Fe$_{2}$PdNi in I4/mmm, #139
functional: GGA-PBEsol
cell volume V: 96.10 Å³
number of formula units Z: 2

HfVSi in P4/nmm, #129
functional: r²SCAN
unit cell volume: 95.04 Å³
number of atoms in the cell: 6

BeAg2I4 in I-42m
functional: GFN1-xTB (tight binding)
unit cell volume: 494.3 Å³
number of formula units Z: 2
volume per atom: 35.30 Å³

Ti$_{2}$CoAl$_{2}$ in R3m, #160
functional: SevenNet-0 (machine-learned potential)
conventional cell volume (hexagonal axes): 230.6 Å³
number of formula units Z: 3

KBaOF in R3m
functional: r²SCAN
conventional cell volume (hexagonal axes, 12 atoms): 250.8 Å³

LaPbO$_{2}$Cl in I4mm, #107
functional: GGA-PBEsol
unit cell volume (10 atoms): 201.7 Å³

K$_{2}$Pb$_{2}$S$_{3}$ in C2/c, #15
functional: r2SCAN+rVV10
unit cell volume (28 atoms): 880.3 Å³

C40 NbSi$_{2}$
functional: GGA-PBE
volume of the unit cell (9 atoms): 132.6 Å³

InGa2Al2BAs6 in Cm
functional: r²SCAN
conventional cell volume (Z = 2): 529.8 Å³

NaTm$_{4}$CrO$_{8}$ in Cmmm, #65
functional: PBE+U
cell volume: 344.4 Å³
number of formula units Z: 2

MgZnSe2 in Cm
functional: PBE+D3
unit cell volume: 394.8 Å³
number of atoms in the cell: 16

uranium molybdenum oxide UMoO6 in P21/c
functional: r2SCAN+rVV10
unit cell volume: 497.9 Å³
number of atoms in the cell: 32

HfZr$_{3}$In$_{2}$C$_{2}$ in P3m1, #156
functional: r²SCAN
volume of the unit cell: 145.6 Å³
number of formula units Z: 1
volume per atom: 18.20 Å³

Na$_{2}$NiF$_{6}$ in Fm$\bar{3}$m, #225
functional: vdW-DF-cx
volume of the conventional unit cell (Z = 4): 441.5 Å³

Y$_{2}$SnSb in Cmcm, #63
functional: r2SCAN+rVV10
unit-cell volume (Z = 4): 455.7 Å³

alpha-SnWO$_{4}$
functional: HSE
cell volume V: 332.9 Å³
number of atoms in the cell: 24

NiNb4Se8 in P63/mmc
functional: r2SCAN+rVV10
conventional cell volume (26 atoms): 520.0 Å³

K$_{2}$Li$_{2}$HfSe$_{4}$ in C2/m, #12
functional: HSE
unit cell volume (18 atoms): 438.4 Å³
volume per atom: 24.35 Å³

CoRu$_{3}$ in P4/mmm, #123
functional: r²SCAN
conventional cell volume: 50.87 Å³
number of formula units Z: 1

anatase-type ZrO$_{2}$ in I4$_{1}$/amd, #141
functional: PET-OMAD-S (machine-learned potential)
volume of the conventional unit cell (12 atoms): 169.9 Å³

CdYAuGa in F$\bar{4}$3m, #216
functional: WC
volume of the conventional unit cell (Z = 4): 318.3 Å³

gray selenium (Se)
functional: PBE+D3(BJ)
unit cell volume: 72.62 Å³
number of atoms in the cell: 3

LiSrBiMoO$_{6}$ in P2$_{1}$/m, #11
functional: r²SCAN
cell volume (Z = 2): 324.6 Å³

Cr$_{4}$Pd in I4/mmm, #139
functional: r2SCAN+rVV10
cell volume V: 136.8 Å³
number of formula units Z: 2

Cr$_{2}$Fe$_{3}$Al$_{3}$ in Immm, #71
functional: r²SCAN
unit-cell volume (16 atoms): 196.5 Å³

CoTa$_{2}$O$_{6}$ in C2/m, #12
functional: MACE-MPA-0 (machine-learned potential)
cell volume V (18 atoms): 228.2 Å³

Ti$_{3}$MoW$_{2}$Se$_{12}$ in P$\bar{6}$2m, #189
functional: r2SCAN+rVV10
unit cell volume: 385.6 Å³
number of formula units Z: 1

Hf$_{2}$Ta$_{2}$C$_{3}$N in Pmmm, #47
functional: PET-OMat-S (machine-learned potential)
unit cell volume: 93.82 Å³
number of atoms in the cell: 8
volume per atom: 11.73 Å³

Lu$_{2}$YAl$_{3}$O$_{9}$ in Cmmm, #65
functional: SevenNet-l3i5 (machine-learned potential)
unit cell volume (30 atoms): 301.7 Å³

Ti2ClF5 in Amm2
functional: r2SCAN+rVV10
unit cell volume (Z = 2): 265.4 Å³

V$_{4}$Fe$_{3}$Ru in P4/mmm, #123
functional: r²SCAN
cell volume: 101.3 Å³
number of formula units Z: 1

RbSrH2F in P4/mmm, #123
functional: HSE
unit-cell volume (Z = 1): 109.6 Å³
volume per atom: 21.93 Å³